crystal; method; remark; result; experimental value
amorphous HfO2–largely disordered Zr3Ni interface, interfacial oxygen 7 nm⁻²; r2SCAN with HSE06 band edges; "a learned potential made the glass; doubtful"; p-type Schottky barrier 4.572 eV; -
amorphous Al2O3–crystalline Ir interface, interfacial oxygen 4.5 nm⁻²; r2SCAN with HSE06 band edges; "a learned potential made the glass; doubtful"; p-type Schottky barrier 2.793 eV; -
film of amorphous La0.8Sc0.2O1.5 on 4H-SiC; r2SCAN with hybrid band edges; a learned potential made the glass; VBO (barrier for holes from 4H-SiC into La0.8Sc0.2O1.5) 1.91 eV; -
amorphous HfSiO4–crystalline Ta3HfN4 interface, interfacial oxygen 2 nm⁻²; r2SCAN with HSE06 band edges; "a learned potential made the glass; doubtful"; p-type Schottky barrier 3.032 eV; -
amorphous ZrO2–largely disordered AlNi interface, interfacial oxygen 2 nm⁻²; r2SCAN with HSE06 band edges; "a learned potential made the glass; doubtful"; p-type Schottky barrier 4.134 eV; -
1L-BiOCl supported on WSi2(110); r2SCAN+rVV10 with HSE06 band edges; "the sheet didn't stay whole; this method failed a lab check: a barrier's change between two contacts, against spectra"; p-type Schottky barrier 3.979 eV; -
MoW on amorphous SiO2; r2SCAN with HSE06 band edges; "a learned potential made the glass; doubtful"; p-type Schottky barrier 5.155 eV; -
amorphous ZrO2–crystalline NbTaC2 interface; r2SCAN with HSE06 band edges; "a learned potential made the glass; doubtful"; p-type Schottky barrier 3.847 eV; -
Sn3Ta on amorphous ZrO2; r2SCAN with HSE06 band edges; "a learned potential made the glass; doubtful"; p-type Schottky barrier 3.618 eV; -
crystalline NiPt on amorphous ZrO2; r2SCAN with HSE06 band edges; "a learned potential made the glass; doubtful"; p-type Schottky barrier 3.093 eV; -
amorphous ZrO2–crystalline HfNb interface; r2SCAN with HSE06 band edges; "a learned potential made the glass; doubtful"; p-type Schottky barrier 4.269 eV; -
largely disordered HfZn on amorphous HfO2; r2SCAN with HSE06 band edges; "a learned potential made the glass; doubtful"; p-type Schottky barrier 4.367 eV; -
amorphous ZrO2–crystalline MoTaN2 interface, interfacial oxygen 2 nm⁻²; r2SCAN with HSE06 band edges; "a learned potential made the glass; doubtful"; p-type Schottky barrier 4.026 eV; -
NbV on amorphous SiO2; r2SCAN with HSE06 band edges; "a learned potential made the glass; doubtful"; p-type Schottky barrier 5.33 eV; -
crystalline Ti3AlN4 on amorphous Al2O3 with 7 O/nm² between them; r2SCAN with HSE06 band edges; "a learned potential made the glass; doubtful"; p-type Schottky barrier 2.76 eV; -
crystalline Nb3ScN4 on amorphous ZrO2 with 2 O/nm² between them; r2SCAN with HSE06 band edges; "a learned potential made the glass; doubtful"; p-type Schottky barrier 3.616 eV; -
amorphous SiO2–Ni3Y interface; r2SCAN with HSE06 band edges; "a learned potential made the glass; doubtful"; p-type Schottky barrier 5.615 eV; -
film of amorphous Ti0.8Mg0.2O1.54N0.17 on 4H-SiC; r2SCAN with hybrid band edges; a learned potential made the glass; VBO (barrier for holes from 4H-SiC into Ti0.8Mg0.2O1.54N0.17) 1.424 eV; -
Au contact to InAs(100); r2SCAN with HSE06 band edges; "this method failed a lab check: a barrier's change between two contacts on one III–V crystal; this method failed a lab check: a barrier's change between two nitrides or other such compounds on Si or Ge"; p-type Schottky barrier 0.627 eV; Au on InAs: Schottky barrier for holes = 0.47 eV (interface Fermi level above valence band maximum)
amorphous HfO2–crystalline AuNi interface, interfacial oxygen 7 nm⁻²; r2SCAN with HSE06 band edges; "a learned potential made the glass; doubtful"; p-type Schottky barrier 1.616 eV; -
film of amorphous AlLaO3 on Si(100); r2SCAN with hybrid band edges; "a learned potential made the glass; this method failed its lab check"; "VBO (barrier for holes from Si into AlLaO3) 2.94 eV; IPE threshold 3.06 eV"; the interface of Si with LaAlO3: valence band offset = 3.2 eV (Si's edge is the higher, film, XPS)
amorphous ZrO2–HfPt interface; r2SCAN with HSE06 band edges; "a learned potential made the glass; doubtful"; p-type Schottky barrier 4.16 eV; -
film of amorphous Sr0.8Lu0.2O1.1 on GaN; r2SCAN with hybrid band edges; a learned potential made the glass; VBO (barrier for holes from GaN into Sr0.8Lu0.2O1.1) 0.175 eV; -
amorphous HfO2–largely disordered Lu interface, interfacial oxygen 7 nm⁻²; r2SCAN with HSE06 band edges; "a learned potential made the glass; doubtful"; p-type Schottky barrier 4.578 eV; -